brownmillerite-type C2A, Li(Ca) by r2SCAN with HSE06 band edges (remark: further charges may be stable) => zero-phonon line for electron capture in charge state 0 4.21 eV, lattice reorganization energy λ (e⁻ capture, initial q = 0) 1.17 eV, average phonon energy ⟨ħω⟩ for electron trapping at a defect of charge 0 68 meV, lower bound on the HR factor for electron capture at charge 0 17.2, classical CC-diagram barrier to nonradiative electron trapping by a defect of charge 0 1.97 eV, luminescence peak if a centre of charge 0 captures an electron radiatively 3.04 eV
Ga2ZnPdSr in I-4m2 by DFT-r2SCAN => EFG tensor eigenvalue V_zz for Sr -0.68 ×10²¹ V/m², Sr quadrupolar asymmetry parameter η_Q 0.00, unsigned quadrupole coupling constant (QCC) of Sr 5.04 MHz, maximum strontium nuclear quadrupole resonance (NQR) frequency 0.840 MHz, EFG tensor eigenvalue V_zz for Pd 4.75 ×10²¹ V/m², Pd quadrupolar asymmetry parameter η_Q 0.00
Zn3Fe2 in I4/mmm by DFT-r2SCAN => mean Fe Bader volume 12.4 Å³, mean Zn Bader volume 13.1 Å³
C7H11NO5 in P-1, -2% [010] uniaxial strain by r2SCAN+D3(BJ) => first-shell C bond distance (max.) 1.400 Å, mean transverse normal strain 0.744 %
TaGaBaO5 in C2/c, hole carriers by r2SCAN + spin-orbit coupling => peak thermoelectric power factor per relaxation time at room temperature 12 ×10¹⁰ W/(m K² s), peak thermoelectric power factor per relaxation time at 600 K 17 ×10¹⁰ W/(m K² s), peak thermoelectric power factor per relaxation time at 900 K 21 ×10¹⁰ W/(m K² s)
triiron silicide in Pm-3n by DFT-r2SCAN => CIELAB lightness 82, colour parameter a* -1, b* -3, C* value in CIELAB color space 3
Pd8IrCo in Cmmm by DFT-r2SCAN => V/N 14.5 Å^3/atom
Ba(NH3)(BH4)2 in Pnma by DFT-r2SCAN => low-frequency dielectric constant 6.0